{"formula": "cobaltite (CoAsS)", "xc": "DFT-r2SCAN", "frequency of the highest polar LO mode [cm-1]": 407}
{"formula": "BaFe(AsO4)2", "sg": "C2/m", "xc": "r²SCAN+U and HSE06", "frequency of the highest polar LO mode [cm-1]": 902}
{"formula": "MoErO4Br", "sg": "P-1", "xc": "DFT-r2SCAN", "frequency of the highest polar LO mode [cm-1]": 982}
{"formula": "Ge3O4", "sg": "Pbam", "xc": "DFT-r2SCAN", "frequency of the highest polar LO mode [cm-1]": 691}
{"formula": "BaSrMo2O8", "sg": "I-4m2", "xc": "DFT-r2SCAN", "frequency of the highest polar LO mode [cm-1]": 933}
{"formula": "CH4N3Rb", "sg": "Pnma", "xc": "r²SCAN and r²SCAN+rVV10", "frequency of the highest polar LO mode [cm-1]": 3463}
{"formula": "Cu2AgPS4", "sg": "Pmn21", "xc": "DFT-r2SCAN", "frequency of the highest polar LO mode [cm-1]": 514}
{"formula": "SrB4O7", "sg": "Pmn21", "xc": "DFT-r2SCAN", "frequency of the highest polar LO mode [cm-1]": 1347}
{"formula": "Al3MgLiH12", "sg": "P21/c", "xc": "DFT-r2SCAN", "frequency of the highest polar LO mode [cm-1]": 2024}
{"formula": "α-VTeO4", "xc": "r²SCAN+U+rVV10 and HSE06", "frequency of the highest polar LO mode [cm-1]": 1003}
{"formula": "Ga2NiS4", "sg": "P-3m1", "xc": "r²SCAN+rVV10 and PBEsol+U", "frequency of the highest polar LO mode [cm-1]": 431}
{"formula": "pyrochlore Ru2Cd2O7", "xc": "r²SCAN and HSE06", "frequency of the highest polar LO mode [cm-1]": 762}